Compound  Symmetry  Functional  Remark  Result
Sr2MnVO6  P4/mmm  PBE  -  unit-cell volume (Z = 1) 115.0 Å³
Mg2YAsO6  R3  LDA  -  unit cell volume (hexagonal axes, Z = 3) 318.4 Å³
AlIn3N2As2  Pm  PBEsol  -  cell volume (8 atoms) 151.2 Å³; volume per atom 18.89 Å³
SrLaPt2Sb2  P-3m1  AM05  -  unit-cell volume (6 atoms) 154.1 Å³
YRuSn  P4/nmm  r2SCAN  -  cell volume 136.6 Å³; number of formula units Z 2; volume per atom 22.77 Å³
Pd7As2Te2  Imm2  r2SCAN  -  cell volume 387.4 Å³; number of formula units Z 2; volume per atom 17.61 Å³
AsNO  I212121  PET-OMat-S (machine-learned potential)  -  unit-cell volume 187.8 Å³; number of formula units Z 4; volume per atom 15.65 Å³
Pb3SnTi2O9  Cmmm  MACE-MPA-0+D3(BJ) (machine-learned potential)  -  volume of the unit cell 383.5 Å³; number of atoms in the cell 30; volume per atom 12.78 Å³
Ca15Ge8SiO32  P1  r2SCANh  -  volume of the unit cell 802.5 Å³; number of formula units Z 1; volume per atom 14.33 Å³
Ni7LiCu4  Pmm2  MACE-MPA-0 (machine-learned potential)  -  volume of the unit cell (12 atoms) 136.0 Å³; volume per atom 11.33 Å³
TiSnS4  P-3m1  vdW-DF  -  volume of the conventional unit cell 140.3 Å³; number of formula units Z 1
Cd3Mg3SSe5  P3m1  PBEsol  -  unit-cell volume 319.0 Å³; number of formula units Z 1
Bi2TiO5  Cmc21  r2SCAN+rVV10  -  conventional cell volume 481.0 Å³; number of atoms in the cell 32
WTiSe2Te2  P-6m2  rev-vdW-DF2  -  volume of the unit cell 140.6 Å³; number of formula units Z 1
LiPbN  P42/mmc  PET-MAD-S 1.6 (machine-learned potential)  -  conventional cell volume 101.3 Å³; number of atoms in the cell 6; volume per atom 16.89 Å³
Sc5Mg  P4/mmm  r2SCAN  -  volume of the conventional unit cell (Z = 1) 148.5 Å³; volume per atom 24.75 Å³
Sb3GaN4  P3m1  MACE-MPA-0 (machine-learned potential)  doubtful: it relaxed to a cell whose proportions differ from the given one's by over 8%  cell volume (Z = 1) 167.5 Å³
VW2Si3Ge3  Cm  PBE  -  unit cell volume (Z = 2) 257.8 Å³; volume per atom 14.32 Å³
1T-PdTe2  -  PBE  -  unit cell volume (3 atoms) 75.42 Å³
In2Al3As2Sb3  R3m  PBEsol  -  cell volume V (hexagonal axes) 862.4 Å³; number of formula units Z 3
BaCaFe  P21/m  PBEsol  -  conventional cell volume (6 atoms) 202.4 Å³
SnSe2  R-3m  rev-vdW-DF2  -  unit cell volume (hexagonal axes) 475.5 Å³; number of atoms in the cell 18
InAlPAs  P3m1  PBE  -  conventional cell volume 100.7 Å³; number of atoms in the cell 4
Ag2CdGeS4  Pmn21  r2SCAN  -  unit cell volume (16 atoms) 367.8 Å³
Laves phase RbBi2  -  r2SCAN+D4  -  cell volume 881.0 Å³; number of atoms in the cell 24
cristobalite-type BAsO4  -  MACE-MPA-0 (machine-learned potential)  -  cell volume V 148.0 Å³; number of formula units Z 2
Zr2NbN3  P-6m2  PBE  -  unit cell volume 70.76 Å³; number of formula units Z 1
Er3Ni2Ga4  C2/m  r2SCAN  -  unit-cell volume (36 atoms) 651.6 Å³
ZrNiGa2  I4mm  r2SCAN  -  unit cell volume (80 atoms) 1221 Å³
Hf4Ag3PdCu4  Fmm2  r2SCAN  -  volume of the unit cell 790.1 Å³; number of formula units Z 4; volume per atom 16.46 Å³
CaAg3Nb11O30  R3  r2SCAN  -  cell volume V (hexagonal axes) 1627 Å³; number of formula units Z 3
Li3Y2As2P  R3m  r2SCAN+rVV10  -  volume of the unit cell (hexagonal axes) 445.9 Å³; number of atoms in the cell 24; volume per atom 18.58 Å³